Computed values

At the DFT (r2SCAN) level, CaLaCo₄Ge₄ (P4/mmm) shows a cell volume V (Z = 1) of 168.3 Å³.
At the r²SCAN+rVV10 level, Cs₃BAs₂ (P2₁/c) shows a volume of the unit cell of 962.9 Å³ and a number of formula units Z of 4.
At the DFT (PBEsol) level, Hg₅Se₂Te₃ (R3m) shows a unit cell volume (hexagonal axes) of 969.8 Å³, a number of formula units Z of 3 and a volume per atom of 32.33 Å³.
At the DFT (PBEsol) level, ZrTiAg (P4/nmm) shows a conventional cell volume (Z = 2) of 110.9 Å³.
According to DFT (r2SCAN), Li₄UZrN₄ (C2/m) has a cell volume (20 atoms) of 217.4 Å³.
At the DFT (PBEsol) level, LaZrPt₂Ge₂ (P3̄m1) shows a volume of the unit cell of 117.7 Å³ and a number of atoms in the cell of 6.
According to SevenNet-0+D3(BJ) (machine-learned potential), half-Heusler TiNiSn has a volume of the unit cell of 202.5 Å³ and a number of formula units Z of 4.
At the DFT (r2SCAN) level, Cs₂SiAs₂ (Ibam) shows a unit cell volume of 723.2 Å³ and a number of atoms in the cell of 20.